Computed values

Within PET-OMat-S (machine-learned potential), Ga₃NiCu₂Zr₃ (space group P-62m) is found to have a volume of the conventional unit cell of 146.1 Å³ and a number of atoms in the cell of 9.

CoTiGe (space group Cmc2₁) was studied in GGA-PBEsol, where its volume of the conventional unit cell (12 atoms) equals 162.5 Å³.

HfAl₂CaO₆ (space group R32) was studied in GGA-PBE, where its volume of the conventional unit cell (hexagonal axes) equals 301.8 Å³, its number of atoms in the cell equals 30 and its volume per atom equals 10.06 Å³.

Within r²SCAN, CeCaGeO₅ (space group C2/c) is found to have a volume of the conventional unit cell (32 atoms) of 470.1 Å³.

Within GGA-PBEsol, RbRu2O6 (space group Fd-3m) is found to have a volume of the conventional unit cell of 1011 Å³ and a number of formula units Z of 8.

KNaLiAsS4 (space group I-4) was studied in optPBE-vdW, where its volume of the conventional unit cell equals 389.7 Å³ and its number of formula units Z equals 2.

ordered Cd₀.₂₅Zn₀.₇₅WO₄ (space group P2) was studied in GGA-PBEsol, where its volume of the conventional unit cell (24 atoms) equals 271.2 Å³.

Sn₂Rh₆Ti₃Ge (space group Immm) was studied in GGA-PBEsol, where its volume of the conventional unit cell equals 355.4 Å³ and its number of formula units Z equals 2.